Calculated properties

Crystal; Symmetry; Functional; Result
Ga3AlBAs5; Imm2; GFN1-xTB (tight binding); conventional cell volume (20 atoms) 422.8 Å³
SiO2 (silicon(IV) oxide); I4/mcm; r2SCAN+D3; "conventional cell volume (Z = 4) 148.8 Å³; volume per atom 12.40 Å³"
K2C2O5 (dipotassium dicarbonate); Pmc21; DFT (r2SCAN); conventional cell volume (Z = 2) 264.6 Å³
KMgP7; P31; DFT (r2SCAN); "conventional cell volume 785.2 Å³; number of atoms in the cell 27"
Zr3MoIn2C2; P3m1; r2SCAN+SOC; "conventional cell volume 138.7 Å³; number of atoms in the cell 8"
2H-zinc monosulfide; -; r2SCAN0; "conventional cell volume 78.48 Å³; number of atoms in the cell 4"
La9AlSn2; P4/mmm; DFT (r2SCAN); "conventional cell volume (Z = 1) 381.8 Å³; volume per atom 31.82 Å³"
Li4Si2B2O9; P1; DFT (r2SCAN); "conventional cell volume 152.0 Å³; number of atoms in the cell 17"
TlAg3Se2; C2/m; DFT (PBE); conventional cell volume (24 atoms) 591.4 Å³
ScZr3C; Pm-3m; LAK; conventional cell volume (Z = 1) 103.5 Å³
SnF3; Fm-3m; DFT (PBE); conventional cell volume (32 atoms) 681.9 Å³
CaZrO3 (calcium zirconium trioxide); R-3; hybrid DFT (HSE06); "conventional cell volume (hexagonal axes, Z = 6) 409.1 Å³; volume per atom 13.63 Å³"